Calculated properties

With r2SCAN meta-GGA, we obtain for antisite C on the Si sublattice adjacent to a missing Si atom in 3C-carborundum (F-43m) (remark: C_Si–v_Si can rearrange into a lower defect; v_Si can rearrange into a lower defect) a binding energy of the complex (positive = bound) for C_Si× + v_Si× -> (C_Si-v_Si)× of 0.44 eV and a binding energy of the complex (positive = bound) for C_Si× + v_Si′ -> (C_Si-v_Si)′ of 0.32 eV.
Calculations on B4PAsSb2 (R3m) (-0.5% strain applied along the [11-20] axis) with r2SCAN meta-GGA yield a calculated energy gap of 0.6 eV.
Calculations on interstitial Ag in amorphous Si2N2O (mean over sites) with HSE06 hybrid DFT (remark: this method missed its lab check in oxides; a learned potential made the glass) yield a vertical defect level above Ev, charge state 0 to +1 of 1.37 eV, an energy separation from the vertical 0 → +1 level up to the conduction band edge of 3.31 eV, a vertical defect level above Ev, charge state 0 to -1 of 4.19 eV, an energy separation from the vertical 0 → -1 level up to the conduction band edge of 0.49 eV, a vertical defect level above Ev, charge state -1 to 0 of 1.32 eV and an energy separation from the vertical -1 → 0 level up to the conduction band edge of 3.38 eV.
Calculations on Sr2TeAt2 (P-3m1) with HSE06 hybrid DFT yield a calculated electronic band gap of a single layer of 3.51 eV.
Calculations on Cu3SbSe4 (I-42m) with Ziman's formula (on r2SCAN's electron-phonon coupling, with PBEsol's spin-orbit correction) yield a r2SCAN phonon-limited temperature coefficient of resistivity α at 300 K with any correction for spin-orbit coupling of 0.350 % per K.
Calculations on cubic double perovskite Sr2CrNbO6 with r2SCAN+U yield a B0 of 180 GPa.
Calculations on a N atom occupying a P lattice site adjacent to a missing Ga atom in 3C-gallium monophosphide with HSE06 hybrid DFT (remark: N_P–v_Ga can rearrange into a lower defect) yield a charge-state transition level (0/1-) referenced to the VBM of 0.18 eV, a charge-state transition level (0/1-) under the CBM of 2.06 eV, a charge-state transition level (1-/2-) referenced to the VBM of 0.78 eV, a charge-state transition level (1-/2-) under the CBM of 1.45 eV, a charge-state transition level (2-/3-) referenced to the VBM of 1.03 eV and a charge-state transition level (2-/3-) under the CBM of 1.20 eV.
With r2SCAN meta-GGA, we obtain for In2GeS4 (Pnma) an In rms displacement from equilibrium along a, ⟨u_a²⟩^(1/2), at 298 K of 0.125 Å, an RMS atomic displacement (In, b axis, 298 K) of 0.101 Å, a root-mean-square displacement of indium along the c axis at 298 K of 0.116 Å, a Ge rms displacement from equilibrium along a, ⟨u_a²⟩^(1/2), at 298 K of 0.118 Å, an RMS atomic displacement (Ge, b axis, 298 K) of 0.126 Å and a root-mean-square displacement of germanium along the c axis at 298 K of 0.119 Å.